DFT results

crystal & space group & system & theory & remark & magnetic moment [μB per atom] \\
\hline
V$_2$W$_2$IrPt$_3$ & I$\bar{4}$m2 & - & DFT (r2SCAN) & - & 0.0 \\
Yb2CoRuO6 & P-1 & - & r2SCAN+U & - & 0.1 \\
Mg$_2$LaSmCu$_4$ & P$\bar{6}$m2 & uniaxially strained by -0.5% along [0001] & DFT-PBEsol & - & 0.8 \\
CoPtAl$_2$ & P2$_1$ & uniaxially strained by -0.75% along [100] & hybrid DFT (HSE06) & - & 0.3 \\
zinc chromite & Fd$\bar{3}$m & - & HSEsol & in its own antiferromagnetic order & 0.0 \\
CsBa$_3$Ca$_{12}$Nb$_{16}$O$_{48}$ & Fm$\bar{3}$ & - & DFT (r2SCAN) & - & 0.0 \\
USnS$_3$ & Pnma & - & r2SCAN+rVV10 & - & 0.4 \\
CuAu$_2$F$_{12}$ & C2/c & - & r2SCAN+U & - & 0.1 \\